Simulation summary

Within r2SCAN+U, monoclinic Nb2MoO6 (No. 13) is found to have a total spin moment of 0.00 μB per formula unit.

tetragonal MnN (No. 115) was studied in DFT-r2SCAN (remark: the magnetic order is undecided), where its net magnetic moment per formula unit equals 0.00 μB.

Ti3Mn2Hg (P4/mmm) was studied in DFT-r2SCAN, where its total spin moment per formula unit equals 0.00 μB.

orthorhombic Ti3NiB4 (No. 47) was studied in DFT-r2SCAN, where its magnetic moment per formula unit equals 0.00 μB.

Co5CuAl4 (P4/mmm) was studied in PBEsol+SOC (remark: another spin order may be lower), where its net moment per formula unit equals 0.78 μB.

Within r2SCAN+U, tetragonal Ra2Fe2O5 (No. 139) is found to have a magnetic moment of 0.00 μB/formula unit.

tetragonal Tb2W2Si2C (No. 139) was studied in DFT-r2SCAN (remark: 4f moments left out), where its total magnetic moment equals 0.48 μB/formula unit.

Within WC, L12 Fe3Pt (Pm-3m) is found to have a magnetic moment of 7.78 μB/formula unit.

cubic BaSrScFeO6 (No. 216) was studied in DFT-HSE06 (remark: another spin order may be lower), where its magnetic moment equals 3.0 μB/formula unit.

Within DFT-HSE06, monoclinic K3LiCu2As2 (No. 12) is found to have a net magnetic moment of 0.00 μB/formula unit.

orthorhombic Rb2MnO4 (No. 62) was studied in r2SCAN+U, where its total spin moment equals 1.00 μB/formula unit.

Within DFT-r2SCAN, tetragonal HfTaMn (No. 107) is found to have a total spin moment per formula unit of 0.00 μB.

hexagonal VS (No. 194) was studied in r2SCAN+rVV10, where its net moment equals 0.00 μB per formula unit.

Within DFT-r2SCAN, triclinic Fe3Cl8 (No. 1) is found to have a magnetic moment of 6.00 μB per formula unit.

CsNaGd2S4 (R-3m) was studied in r2SCAN+rVV10, where its net moment equals 0.00 μB per formula unit.

tetragonal Co3Pt4Ni (No. 139) was studied in EV93, where its total spin moment per formula unit equals 8.18 μB.

rhombohedral Mo2CCl2 (No. 166) was studied in optB86b-vdW, where its net moment equals 0.00 μB per formula unit.

Within r2SCAN+rVV10, Li2SiS3 (Cmc21) is found to have a magnetic moment of 0.00 μB/formula unit.

Within r2SCAN+rVV10, L12 Zr3Al is found to have a net magnetic moment per formula unit of 0.00 μB.

Within DFT-PBE, BaSrEr2Se4S (Cmcm) (remark: 4f moments left out) is found to have a magnetic moment of 0.00 μB/formula unit.

cubic Tl2MgO4 (No. 227) was studied in DFT-r2SCAN, where its total spin moment equals 0.00 μB per formula unit.

tetragonal LiInS (No. 129) was studied in r2SCAN+rVV10, where its magnetic moment per formula unit equals 0.00 μB.

L10 CoPt (P4/mmm) was studied in MS2, where its total spin moment equals 2.21 μB/formula unit.

Within DFT-r2SCAN, D019 Fe3Ga (P63/mmc) is found to have a total magnetic moment per formula unit of 7.15 μB.